When BaCs2S4Zn2 [C2/m] is calculated with PET-OMat-S (machine-learned potential), the unit cell volume is 562.9 Å³, the number of atoms in the cell is 18 and the volume per atom is 31.27 Å³.
When IrRh [Fd-3m] is calculated with DFT-r2SCAN, the unit cell volume is 446.7 Å³, the number of atoms in the cell is 32 and the volume per atom is 13.96 Å³.
We ran WC on CoLiSe2 [R-3m] and found that its unit cell volume (hexagonal axes, Z = 3) is 198.7 Å³ and its volume per atom is 16.56 Å³.
We ran DFT-PBEsol on O4TiV [Pnc2] and found that its unit cell volume is 118.3 Å³ and its number of formula units Z is 2.
When O8PbRe2 [P-3] is calculated with DFT-r2SCAN, the unit cell volume is 591.0 Å³ and the number of formula units Z is 3.
When C2La2Y [P-3m1] is calculated with DFT-r2SCAN, the unit cell volume (5 atoms) is 119.4 Å³.
We ran DFT-PBEsol on rock-salt BaS [Fm-3m] and found that its unit cell volume (8 atoms) is 253.8 Å³.
When Al4AsP3 [Amm2] is calculated with DFT-r2SCAN, the unit cell volume is 337.8 Å³, the number of formula units Z is 2 and the volume per atom is 21.11 Å³.
We ran DFT-r2SCAN on F6KLiTi [Pnma] and found that its unit cell volume is 495.4 Å³ and its number of atoms in the cell is 36.
When Hg2MgTe4Zn [R3m] is calculated with MACE-MPA-0 (machine-learned potential), the unit cell volume (hexagonal axes) is 830.2 Å³ and the number of formula units Z is 3.
We ran SevenNet-l3i5 (machine-learned potential) on BiCaClS2 [C2/m] and found that its unit cell volume (Z = 4) is 547.2 Å³.
We ran PET-OMat-S (machine-learned potential) on MgMnSSe [Pmm2] (remark: not the ground state) and found that its unit cell volume (Z = 1) is 97.20 Å³.
We ran DFT-PBE on H6PbPt [R-3m] and found that its unit cell volume (hexagonal axes) is 252.8 Å³ and its number of formula units Z is 3.
We ran DFT-r2SCAN on Zr2Ti5Co2Rh [P4/mbm] and found that its unit cell volume is 327.2 Å³ and its number of atoms in the cell is 20.
When Au2CaP2Sr [P-3m1] is calculated with PET-MAD-S 1.6 (machine-learned potential), the unit cell volume (6 atoms) is 132.1 Å³.
When AtCl4Fr [C2/c] is calculated with r2SCAN+rVV10, the unit cell volume is 825.8 Å³ and the number of atoms in the cell is 24.
When Sb2Te3 [Fdd2] is calculated with DFT-r2SCAN, the unit cell volume (Z = 8) is 1417 Å³.
When LiO12Ti2V3 [Cmcm] is calculated with DFT-PBEsol, the unit cell volume is 890.6 Å³ and the number of atoms in the cell is 72.
When Zr4Ir2In5 [P2/m] is calculated with DFT-r2SCAN, the unit cell volume is 234.5 Å³ and the number of formula units Z is 1.
We ran DFT-r2SCAN on Ca2N3P [Cmc21] and found that its unit cell volume (24 atoms) is 330.0 Å³.
We ran DFT-r2SCAN on Mn3Zr [R-3m] and found that its unit cell volume (hexagonal axes) is 577.1 Å³ and its number of formula units Z is 9.
When Ag2Br2Cl [C2/m] is calculated with r2SCAN+rVV10, the unit cell volume (Z = 4) is 500.0 Å³.
When CuRh [Cmmm] is calculated with DFT-PBEsol, the unit cell volume is 51.20 Å³, the number of formula units Z is 2 and the volume per atom is 12.80 Å³.
We ran DFT-PBEsol on CoCrFeSi [F-43m] and found that its unit cell volume (Z = 4) is 170.5 Å³.
When Cd2MgS5Zn2 [Imm2] is calculated with DFT-PBEsol, the unit cell volume is 439.2 Å³ and the number of atoms in the cell is 20.
We ran r2SCAN+rVV10 on C8H12FN7O3 [P-1] and found that its unit cell volume (62 atoms) is 533.2 Å³ and its volume per atom is 8.600 Å³.
We ran DFT-r2SCAN on Bi2O5Pd [Pnma] and found that its unit cell volume (32 atoms) is 476.8 Å³ and its volume per atom is 14.90 Å³.
When epsilon-CoSi is calculated with DFT-PBE, the unit cell volume is 86.86 Å³, the number of formula units Z is 4 and the volume per atom is 10.86 Å³.
When In3Mo2Sb [Fmm2] is calculated with PET-OMat-S (machine-learned potential), the unit cell volume is 518.5 Å³ and the number of atoms in the cell is 24.
We ran DFT-r2SCAN on In5La4Zn3 [Pm] and found that its unit cell volume (Z = 1) is 317.5 Å³.
We ran PET-OMat-S (machine-learned potential) on AlCaGa2Mg [I-4m2] and found that its unit cell volume is 213.4 Å³ and its number of atoms in the cell is 10.
We ran DFT-PBE on A15 Cr3Ga and found that its unit cell volume is 96.96 Å³ and its number of formula units Z is 2.